{"compound": "wurtzite-derived Zn3WN4 (230)", "method": "r2SCAN+rVV10", "surface energy per unit area [J/m2]": 1.30}
{"compound": "PtC6N4H12Cl2", "space_group": "P-1", "method": "r2SCAN+rVV10", "electron effective mass m_e* (11° off the b-axis) [mₑ]": 2.7, "electron effective mass along a direction 7° from [10−1] [mₑ]": 12}
{"compound": "IrPd3Ni4Si8", "space_group": "Cm", "system": "Pd_i^{0}, 32 atoms per supercell", "method": "r²SCAN", "maximum host-atom displacement [angstrom]": 2.374}
{"compound": "LaB2C2", "space_group": "I4/mcm", "method": "r²SCAN", "11 component of the elastic stiffness tensor in Voigt notation [GPa]": 422, "12 component of the elastic stiffness tensor in Voigt notation [GPa]": 181, "13 component of the elastic stiffness tensor in Voigt notation [GPa]": 51.0, "33 component of the elastic stiffness tensor in Voigt notation [GPa]": 232, "44 component of the elastic stiffness tensor in Voigt notation [GPa]": 86.2, "66 component of the elastic stiffness tensor in Voigt notation [GPa]": 184}
{"compound": "Fe4Co", "space_group": "I4/mmm", "method": "r²SCAN", "400–700 nm absorption cross section per volume of a sphere in water in the small-particle limit [μm²/μm³]": 14, "700–1350 nm absorption cross section per volume of a sphere in water in the small-particle limit [μm²/μm³]": 5.9}
{"compound": "Cu3Sn2Si3P6", "space_group": "I-43m", "method": "HSEsol", "calculated band gap [eV]": 0.48}
{"compound": "CoMn2O3", "space_group": "P42/mmc", "method": "r2SCAN+U", "maximum local magnetic moment [Bohr magnetons]": 4.00, "saturation magnetic polarisation J_s [T]": 0.00, "energy gain of the FM state over the most stable alternative spin configuration [meV per magnetic atom]": -108}
{"compound": "LiHSeO3", "space_group": "P212121", "method": "r²SCAN", "Raman shift Δν̃ of the most intense peak [cm-1]": 573, "area fraction of the most intense Raman line in per cent": 14, "Raman scattering efficiency S of the strongest mode [×10⁻⁹ per cm per sr]": 76, "Raman efficiency summed over all modes [×10⁻⁹ per cm per sr]": 530, "orientationally averaged clamped-ion permittivity": 2.66}
{"compound": "Ra2La(CO3)3F", "space_group": "P21/m", "method": "r²SCAN", "ΔH_f [eV/atom]": -2.61}
{"compound": "TaV3Ga2C2", "space_group": "P3m1", "method": "HSE", "calculated band gap [eV]": 0.00}
{"compound": "MgFeScO4", "space_group": "Imma", "system": "at T = 600 K", "method": "r2SCAN+U", "phonon thermal conductivity along the a axis [W m-1 K-1]": 10, "κ_L along b [W m-1 K-1]": 12, "lattice thermal conductivity along the c axis [W m-1 K-1]": 10}
{"compound": "cubic CdS", "space_group": "F-43m", "system": "In_Cd, under the most favorable growth conditions for the defect", "method": "r2SCAN with HSE06 band edges", "remark": "further charges may be stable", "formation energy at the VBM for charge state +1 [eV]": -1.72, "formation energy at the VBM for charge state 0 [eV]": 0.36}
{"compound": "Sc3NiGa3Si2", "space_group": "P-62m", "method": "r²SCAN", "remark": "metallic, and in good metals electrons carry most of the heat", "electronic thermal conductivity from the Wiedemann–Franz law at 300 K [W m-1 K-1]": 23, "B/G": 1.60, "longitudinal sound velocity [km s⁻¹]": 6.20, "shear wave velocity [km s⁻¹]": 3.62, "average sound velocity [km s⁻¹]": 4.02, "Debye temperature (Θ_D) [K]": 472, "amorphous limit of the lattice thermal conductivity [W m-1 K-1]": 1.2}
{"compound": "CaCu2F8", "space_group": "I422", "method": "r²SCAN", "hull distance [meV per atom]": 75, "cohesive energy per atom [eV/atom]": 3.83, "ρ_calc [g/cm^3]": 3.66}
{"compound": "Pnma SrNbO3(101) on Fm-3m SrO(100)", "method": "r2SCAN+rVV10", "shortest interfacial contact distance [angstrom]": 2.26, "interface dipole [eV]": 1.44}
{"compound": "C12H16B2CaO6", "space_group": "P-1", "method": "r2SCAN+rVV10 shifted to the HSE06 gap", "refractive index for 589 nm light polarised at an angle of 13° to the b-axis": 1.65, "refractive index at 589 nm in a direction 7° from the a axis": 1.75, "RI at 589 nm (22° from the c axis)": 1.85}
{"compound": "scheelite-type ScVO4", "system": "at T = 300 K", "method": "r²SCAN", "phonon thermal conductivity along the a axis [W m-1 K-1]": 6.1, "κ_L along b [W m-1 K-1]": 6.1, "lattice thermal conductivity along the c axis [W m-1 K-1]": 4.2}
{"compound": "HfZrPd2Cu2In2", "space_group": "P-4m2", "method": "r²SCAN", "CIELAB lightness L*": 70, "a* (CIELAB colour)": 6, "color parameter b*": 4, "chroma (C*_ab)": 8}
{"compound": "Ba8P5H", "space_group": "I-4", "method": "r2SCAN+rVV10", "density of states effective mass for electrons [mₑ]": 1.9, "effective density of states in the conduction band at 300 K [cm^-3]": 6.6e+19, "energy difference between the first and second conduction bands [eV]": 0.01, "effective mass (holes) [mₑ]": 1.8, "hole DOS effective mass [mₑ]": 4.1, "hole effective density of states (Nv) at 300 K [cm^-3]": 2.1e+20}
{"compound": "SrCa2As2", "space_group": "P-3m1", "system": "hole-type charge carriers", "method": "HSE06+SOC", "(S²σ/τ)_max at T = 300 K [×10¹⁰ W/(m K² s)]": 5.3, "(S²σ/τ)_max at T = 600 K [×10¹⁰ W/(m K² s)]": 12, "(S²σ/τ)_max at T = 900 K [×10¹⁰ W/(m K² s)]": 22}
{"compound": "La6Al2O", "space_group": "Fm-3m", "method": "r²SCAN", "ΔH_f [eV/atom]": -0.81}
{"compound": "Y2ScRhGa3Ge2", "space_group": "Amm2", "method": "r²SCAN", "ΔH_f [eV/atom]": -0.88}
{"compound": "Fm-3m NaBr(110) on Fddd Sc2Te3(001)", "method": "r2SCAN+rVV10", "ideal work of separation [J/m2]": 0.787, "shortest interfacial contact distance [angstrom]": 2.83, "interface dipole [eV]": -1.34}
{"compound": "Bi6IrO12", "space_group": "R-3", "method": "GGA-PBEsol", "ρ_calc [g/cm^3]": 9.71, "energy relative to competing phases [meV per atom]": 9}
{"compound": "AcSc11Al12N24", "space_group": "Pm", "method": "r²SCAN", "calculated band gap [eV]": 2.98}
{"compound": "langasite-type Sr3Ga3TaSi2O14", "system": "at T = 300 K", "method": "r²SCAN", "phonon thermal conductivity along the a axis [W m-1 K-1]": 1.4, "κ_L along b [W m-1 K-1]": 1.4, "lattice thermal conductivity along the c axis [W m-1 K-1]": 2.4}
{"compound": "Na2HAt", "space_group": "P4/nmm", "method": "r²SCAN", "electron effective mass in the ab plane [mₑ]": 0.62, "effective electron mass in the c direction [mₑ]": 0.35}
{"compound": "Sr5Ti2N6", "space_group": "C2/c", "system": "V_N, 8f site at (0.06, 0.48, 0.38)", "method": "DD-RSH-CAM", "transition level ε(2+/+) measured from the VBM [eV]": 1.43, "transition level ε(2+/+) measured down from the CBM [eV]": 1.65, "transition level ε(+/0) measured from the VBM [eV]": 2.84, "donor ionization energy (+/0) [eV]": 0.24}
{"compound": "PbS2", "space_group": "I4/mcm", "method": "r²SCAN", "volume [Å³ per atom]": 23.8}
{"compound": "Rb2Li3GaS4", "space_group": "Ibam", "method": "r²SCAN", "Rb-site V_zz [×10²¹ V/m²]": -0.81, "asymmetry parameter η of the Rb EFG tensor": 0.99, "magnitude of the Rb quadrupole coupling constant [MHz]": 2.62, "highest Rb NQR frequency [MHz]": 1.51, "Ga-site V_zz [×10²¹ V/m²]": 1.09, "asymmetry parameter η of the Ga EFG tensor": 0.25}
{"compound": "double perovskite La2CoPtO6 (010)", "system": "slab thickness = 11.6 Å", "method": "PET-OMat-S (machine-learned potential)", "surface energy per unit area [J/m2]": 1.13}
{"compound": "CsAuBr2I", "space_group": "I4/mmm", "method": "GAM", "ΔH_f [eV/atom]": -0.92}